Simulation summary

compound  space group  functional  remark  result
W2RuAl5  P4/mmm  PBEsol  -  cell volume 117.7 Å³; number of atoms in the cell 8
TaAl5  R-3c  PET-OMat-S (machine-learned potential)  -  cell volume (hexagonal axes, 36 atoms) 589.7 Å³; volume per atom 16.38 Å³
ScGa5(BO3)6  P-3  r2SCAN  -  cell volume (30 atoms) 264.0 Å³
(SF3)(BF4)  P23  r²SCAN+rVV10  -  cell volume (36 atoms) 525.2 Å³; volume per atom 14.59 Å³
YPtH3  Pm-3m  PBEsol  -  cell volume 50.20 Å³; number of atoms in the cell 5
CrCuTe2  P4/mmm  PBEsol  -  cell volume 83.70 Å³; number of formula units Z 1
TaNbCo3Cu  R3m  PET-OMat-S (machine-learned potential)  -  cell volume (hexagonal axes, Z = 3) 233.0 Å³
K2La8O8Te5  I4/mmm  r2SCAN  -  cell volume 1099 Å³; number of atoms in the cell 46
Ti6In2N  Fm-3m  PBEsol  -  cell volume (36 atoms) 565.4 Å³; volume per atom 15.71 Å³
Fr2NiHF3  Fmm2  PET-MAD-S 1.6 (machine-learned potential)  -  cell volume (28 atoms) 697.8 Å³
Nb5Au  P-1  SevenNet-0 (machine-learned potential)  doubtful: it relaxed to a cell whose proportions differ from the given one's by over 8%  cell volume 110.0 Å³; number of formula units Z 1
Sr4Cu2S3  P-3m1  r2SCAN  -  cell volume (Z = 1) 232.7 Å³
Sc2GeSnO7  Cm  r2SCAN  -  cell volume (Z = 2) 295.5 Å³; volume per atom 13.43 Å³
ScGa5As  P4/nmm  r2SCAN  -  cell volume 266.3 Å³; number of formula units Z 2
HfTi2Pt4Sb4  C2  PET-OMat-S (machine-learned potential)  -  cell volume 489.7 Å³; number of formula units Z 2; volume per atom 22.26 Å³
Mg2Ga  P-62m  r2SCAN  -  cell volume (Z = 3) 175.9 Å³
NaAs  P212121  r²SCAN+rVV10  -  cell volume 378.2 Å³; number of formula units Z 8
BaTi15C12O6  C2/m  r2SCAN  -  cell volume (68 atoms) 794.2 Å³; volume per atom 11.68 Å³
BaCaHf2O6  Fm-3m  MACE-MPA-0 (machine-learned potential)  -  cell volume 573.5 Å³; number of formula units Z 4
Li6Sb  Immm  PBE  -  cell volume 561.7 Å³; number of atoms in the cell 28
WTiS3Se  P3m1  rev-vdW-DF2  -  cell volume 113.7 Å³; number of atoms in the cell 6
Au2CuSn  Pmm2  MACE-MPA-0 (machine-learned potential)  -  cell volume 146.8 Å³; number of formula units Z 2
Li5SiSb4  C2/m  r2SCAN  -  cell volume 815.2 Å³; number of formula units Z 4
Hf2ZrSe6  C2/m  PET-MAD-S 1.6+D3(BJ) (machine-learned potential)  -  cell volume 453.8 Å³; number of formula units Z 2